{"compound": "Rb₆CdF₈ (rubidium cadmium fluoride)", "space_group": "Fm3̄m, cubic", "method": "r²SCAN", "E_f [eV atom⁻¹]": -2.81}
{"compound": "TcH3C2O2Cl2", "space_group": "P-1", "method": "r2SCAN+rVV10", "second-order elastic constant C24 [GPa]": 2.6, "second-order elastic constant C25 [GPa]": 1.4, "second-order elastic constant C26 [GPa]": 0.9, "second-order elastic constant C34 [GPa]": 4.6, "second-order elastic constant C35 [GPa]": 2.4, "second-order elastic constant C36 [GPa]": 2.2}
{"compound": "gallium orthoniobate", "space_group": "I4̄, tetragonal", "method": "r2SCAN+rVV10", "electron DOS effective mass [m₀]": 1.2, "effective density of states at the conduction band edge at 300 K [cm⁻³]": 3.3e+19, "energy separation between the two lowest conduction bands [eV]": 0.20, "hole effective mass [m₀]": 6.6, "mh* (DOS) [m₀]": 17, "valence band effective density of states Nv at 300 K [cm⁻³]": 1.7e+21}
{"compound": "ZnSr₃Sb₂O₉", "space_group": "P3̄m1, trigonal", "system": "holes in the valence band", "method": "r2SCAN + SOC", "maximum S²σ/τ at 300 K [×10¹⁰ W/(m K² s)]": 42, "maximum S²σ/τ at 600 K [×10¹⁰ W/(m K² s)]": 66, "maximum S²σ/τ at 900 K [×10¹⁰ W/(m K² s)]": 76}
{"compound": "Tl₄GeSe₄", "space_group": "C2/c, monoclinic", "observed": "Tl4GeSe4 (monoclinic): band gap = 1.6 eV", "method": "HSE", "calculated lowest direct bandgap [eV]": 1.56, "bandgap calculated with spin–orbit coupling (SOC) [eV]": 1.37, "calculated lowest direct energy gap with spin–orbit effects [eV]": 1.43}
{"compound": "YGe on an InGaAs₂ (110) substrate", "method": "r²SCAN", "specific interface energy γi [J m⁻²]": -0.36}
{"compound": "antiperovskite CuCo₃N", "method": "r²SCAN", "unscreened free-electron (Drude) plasma energy [eV]": 2.97, "lowest volume plasmon energy Ep [eV]": 12.02, "solar energy absorption of an opaque layer [%]": 48, "luminous transmittance of a 10 nm thick film [%]": 21, "average interband ε₂ between 800 and 2500 nm": 26}
{"compound": "Sr3As4", "space_group": "Fdd2", "system": "Se on As's site, site 16b at 0.09 0.33 0.48, in the growth that favours it most", "method": "r2SCAN+rVV10 with HSE06 band edges", "E_f(q = +1, EF = E_VBM) [eV]": 0.59, "E_f(q = -1, EF = E_VBM) [eV]": 1.72}
{"compound": "ferroelectric LiTaO3", "space_group": "R3c", "system": "at 5 GPa", "observed": "LiTaO3 (R3c) at ambient pressure: thermal conductivity = 4.2 W/(m K) (single crystal), thermal conductivity = 4.4 W/(m K) (298 K)", "method": "PET-OMat-S (machine-learned potential)", "mean κ_lat (T = 300 K) [W/mK]": 8.456, "phonon thermal conductivity κph in the plane normal to c at 300 K [W/mK]": 7.349, "κph ∥ c at 300 K [W/mK]": 10.67, "mean phonon thermal conductivity κph at 300 K, excluding phonon-isotope scattering [W/mK]": 8.477}
{"compound": "Ca₂Pt₃Ga₄Si (calcium platinum gallium silicide)", "space_group": "P4̄m2, tetragonal", "method": "r²SCAN", "bandgap calculated with spin–orbit coupling (SOC) [eV]": 0.00}
{"compound": "Ni3SnTe4", "space_group": "P-3m1", "method": "r2SCAN+rVV10", "largest atom-resolved magnetic moment [μB]": 0.74, "volume magnetization μ0M [T]": 0.00, "magnitude of the spin polarisation P at the Fermi energy [%]": 0.00}
{"compound": "CsAgHfF₆ (cesium silver hafnium fluoride)", "space_group": "P312, trigonal", "system": "+6.75% shear strain between [1-100] and [11-20]", "method": "LDA", "calculated energy gap [eV]": 2.99}
{"compound": "ordered Rb₀.₅Na₀.₅SH", "space_group": "I4/m, tetragonal", "method": "HSE", "calculated lowest direct bandgap [eV]": 4.52, "bandgap calculated with spin–orbit coupling (SOC) [eV]": 4.44}
{"compound": "fcc nickel", "system": "at 600 K", "method": "r²SCAN", "cutoff frequency for 50% of the phonon heat transport [cm^-1]": 172, "cutoff frequency for 90% of the phonon heat transport [cm^-1]": 233}
{"compound": "Cu₆YO₈Cl", "space_group": "Fm3̄m, cubic", "system": "neutral copper monovacancy (V_Cu), 32-atom cell", "method": "r²SCAN", "average outward displacement of the defect's nearest neighbors [Å]": 0.227, "maximum atomic displacement in the host lattice [Å]": 0.227}
{"compound": "intermetallic La₂CuZn₃Al₄", "space_group": "P4̄m2, tetragonal", "method": "r²SCAN", "spectral width of the indefinite-permittivity range [eV]": 0.00, "average interband ε₂ between 800 and 2500 nm": 26}